First-principles data

compound, space group, method, remark, result
RaS2, C2/c, DFT (PBEsol), -, unit cell volume 365.8 Å³; number of formula units Z 4; volume per atom 30.48 Å³
NaBeH3, P212121, r2SCAN meta-GGA, -, unit cell volume (20 atoms) 202.6 Å³
MgSnPAs, I2_12_12_1, PET-MAD-S 1.6 (machine-learned potential), -, unit cell volume 423.3 Å³; number of atoms in the cell 16; volume per atom 26.46 Å³
Zr2Cu, I4/mcm, r2SCAN meta-GGA, -, unit cell volume (12 atoms) 227.9 Å³
CaLaRhPt, Amm2, DFT (PBEsol), -, unit cell volume (8 atoms) 179.9 Å³; volume per atom 22.49 Å³
Cs5CuNi2Al2O10, P1, HSE06 hybrid DFT, -, unit cell volume (Z = 1) 424.0 Å³
Li2IrCl6, R-3, rVV10, -, unit cell volume (hexagonal axes) 557.9 Å³; number of formula units Z 3; volume per atom 20.66 Å³
Sr2Pd4ZnSi3, P-4m2, DFT (PBEsol), -, unit cell volume 183.1 Å³; number of atoms in the cell 10; volume per atom 18.31 Å³
PbF2, Fm-3m, r²SCAN+rVV10, -, unit cell volume (Z = 4) 204.6 Å³; volume per atom 17.05 Å³
TaZr2Te6, P-3m1, DFT-LDA, -, unit cell volume 243.2 Å³; number of formula units Z 1; volume per atom 27.03 Å³
Ru4Pt2NiAl7, P4mm, PET-MAD-S 1.6 (machine-learned potential), -, unit cell volume 186.9 Å³; number of atoms in the cell 14
SrAgSn, P6_3/mmc, rev-vdW-DF2, -, unit cell volume (Z = 2) 168.9 Å³
LaYSn2, Pm, MACE-MPA-0 (machine-learned potential), -, unit cell volume (Z = 1) 120.3 Å³
AuAlGa, F-43m, DFT (PBEsol), -, unit cell volume 217.8 Å³; number of atoms in the cell 12
TiNbInC, P-6m2, PET-MAD-S 1.6 (machine-learned potential), -, unit cell volume 122.4 Å³; number of formula units Z 2
chalcopyrite CdSiAs2, I-42d, DFT (PBEsol), -, unit cell volume (16 atoms) 378.4 Å³
Y2SbSe, C2/m, r2SCAN meta-GGA, -, unit cell volume (8 atoms) 216.5 Å³; volume per atom 27.06 Å³
Na3Pu2SbTe6, C2/m, r²SCAN+rVV10, -, unit cell volume 769.7 Å³; number of atoms in the cell 24; volume per atom 32.07 Å³
KNa3S4O10, Pm, MACE-MPA-0 (machine-learned potential), doubtful: it relaxed to a cell whose proportions differ from the given one's by over 8%, unit cell volume 299.9 Å³; number of formula units Z 1
Mg3GeN, Pm-3m, DFT (PBEsol), -, unit cell volume 76.21 Å³; number of formula units Z 1
Hf5N2, C2/c, r2SCAN meta-GGA, -, unit cell volume 461.2 Å³; number of formula units Z 4
KSb(PO4)2, C2/m, r2SCAN meta-GGA, -, unit cell volume (24 atoms) 344.4 Å³; volume per atom 14.35 Å³
Na2HPO4, P21, PET-OMat-S (machine-learned potential), -, unit cell volume 190.1 Å³; number of formula units Z 2
Nb2ZnSi, I4/mcm, r2SCAN meta-GGA, -, unit cell volume (32 atoms) 505.9 Å³